Ag2Te2O7 in No. 74
functional: GW (G₀W₀@HSE06)
quasi-particle pole strength at the valence band top: 0.73
Z factor at the conduction band edge: 0.80

Al7YN8 in No. 8
functional: GW (G₀W₀@r²SCAN)
quasi-particle pole strength at the valence band top: 0.79
Z factor at the conduction band edge: 0.83
computed band gap with SOC: 5.04 eV

Ag2GeTe2S in No. 36
functional: GW (G₀W₀@HSE06)
quasi-particle pole strength at the valence band top: 0.77
Z factor at the conduction band edge: 0.78

CuAu-ordered InCuSe2
functional: GW (G₀W₀@HSE06)
quasi-particle pole strength at the valence band top: 0.74
Z factor at the conduction band edge: 0.79

HgO in No. 154
functional: GW (G₀W₀@r²SCAN)
quasi-particle pole strength at the valence band top: 0.74
Z factor at the conduction band edge: 0.78

AgAsS in No. 62
functional: GW (G₀W₀@HSE06)
quasi-particle pole strength at the valence band top: 0.76
Z factor at the conduction band edge: 0.78

TaCu3TeS3 in No. 160
functional: GW (G₀W₀@r²SCAN)
quasi-particle pole strength at the valence band top: 0.73
Z factor at the conduction band edge: 0.76

SnGaCuSe4 in No. 82
functional: GW (G₀W₀@r²SCAN)
quasi-particle pole strength at the valence band top: 0.71
Z factor at the conduction band edge: 0.77

Cr4InCuS8 in No. 216
functional: GW (G₀W₀@r²SCAN)
quasi-particle pole strength at the valence band top: 0.70
Z factor at the conduction band edge: 0.74

monoclinic V2O3
functional: GW (G₀W₀@r²SCAN)
quasi-particle pole strength at the valence band top: 0.62
Z factor at the conduction band edge: 0.65

Ag2HgSnSeS3 in Cm
functional: GW (G₀W₀@HSE06)
quasi-particle pole strength at the valence band top: 0.76
Z factor at the conduction band edge: 0.79

ZrCuBiS4 in No. 74
functional: GW (G₀W₀@r²SCAN)
quasi-particle pole strength at the valence band top: 0.72
Z factor at the conduction band edge: 0.74

AgIn2AsTe2 in I-4m2
functional: GW (G₀W₀@HSE06)
quasi-particle pole strength at the valence band top: 0.76
Z factor at the conduction band edge: 0.78

ZnCd3O4 in No. 31
functional: GW (G₀W₀@HSE06)
quasi-particle pole strength at the valence band top: 0.76
Z factor at the conduction band edge: 0.83